Calculated properties

rhombohedral ZnPdNiSr in R3m was studied in r2SCAN, where its states at the Fermi level per eV per atom of its element (Sr 4d) equals 0.31, its states at the Fermi level per eV per atom of its element (Ni 3d) equals 0.48, its states at the Fermi level per eV per atom of its element (Pd 4d) equals 0.15 and its states at the Fermi level per eV per atom of its element (Zn 3d) equals 0.011.

tetragonal Cu<sub>3</sub>MnSr<sub>2</sub>Ge<sub>4</sub> in P-4m2 was studied in r2SCAN, where its states at the Fermi level per eV per atom of its element (Sr 4d) equals 0.26, its states at the Fermi level per eV per atom of its element (Mn 3d) equals 0.27, its states at the Fermi level per eV per atom of its element (Cu 3d) equals 0.13, its states at the Fermi level per eV per atom of its element (Ge 4s) equals 0.046 and its states at the Fermi level per eV per atom of its element (Ge 4p) equals 0.41.

Within r2SCAN, Co3Mn3S8 in R-3m is found to have a states at the Fermi level per eV per atom of its element (Co 3d) of 0.31, a states at the Fermi level per eV per atom of its element (Mn 3d) of 0.39 and a states at the Fermi level per eV per atom of its element (S 3p) of 0.22.

rhombohedral AmLi<sub>4</sub>Sb<sub>2</sub> in R-3m was studied in r2SCAN, where its states at the Fermi level per eV per atom of its element (Am 6d) equals 0.20, its states at the Fermi level per eV per atom of its element (Am 5f) equals 0.38, its states at the Fermi level per eV per atom of its element (Sb 5s) equals 0.002 and its states at the Fermi level per eV per atom of its element (Sb 5p) equals 0.067.